{"formula": "Cd3In2F8", "sg": "No. 12", "xc": "r2SCAN+rVV10", "formation energy relative to the convex hull [meV per atom]": 127, "cohesive energy (E_coh) [eV per atom]": 3.47, "crystal density [g/cc]": 4.85}
{"formula": "AcGa2BO6", "sg": "No. 15", "xc": "r2SCAN meta-GGA", "formation energy relative to the convex hull [meV per atom]": 76, "cohesive energy (E_coh) [eV per atom]": 5.89, "crystal density [g/cc]": 6.05, "ΔE_f with SOC [eV per atom]": -2.648}
{"formula": "PbCuScSeS2", "sg": "Cmcm", "xc": "r2SCAN meta-GGA", "formation energy relative to the convex hull [meV per atom]": 64, "cohesive energy (E_coh) [eV per atom]": 4.35, "crystal density [g/cc]": 6.00, "ΔE_f with SOC [eV per atom]": -1.113}
{"formula": "RbPuVCl6", "sg": "No. 163", "xc": "r2SCAN+U", "formation energy relative to the convex hull [meV per atom]": 30, "crystal density [g/cc]": 3.37}
{"formula": "YGaSnBr6", "sg": "No. 102", "xc": "r2SCAN+rVV10", "formation energy relative to the convex hull [meV per atom]": 78, "cohesive energy (E_coh) [eV per atom]": 3.48, "crystal density [g/cc]": 4.02, "ΔE_f with SOC [eV per atom]": -1.280}
{"formula": "inverse spinel CuGa2O4", "sg": "No. 91", "xc": "r2SCAN+U", "formation energy relative to the convex hull [meV per atom]": 21, "crystal density [g/cc]": 6.20, "experiment": "CuGa2O4 (spinel, Fd-3m): density 6.17 g/cm³ (X-ray density)"}
{"formula": "Rb2SiO3", "sg": "No. 14", "xc": "r2SCAN meta-GGA", "formation energy relative to the convex hull [meV per atom]": 0.0, "cohesive energy (E_coh) [eV per atom]": 4.95, "crystal density [g/cc]": 3.64}
{"formula": "CaC2", "sg": "C2/m", "xc": "r2SCAN meta-GGA", "formation energy relative to the convex hull [meV per atom]": 94, "cohesive energy (E_coh) [eV per atom]": 5.91, "crystal density [g/cc]": 2.23, "experiment": "CaC2 (I4/mmm): density 2.2 g/cm³ (298 K)"}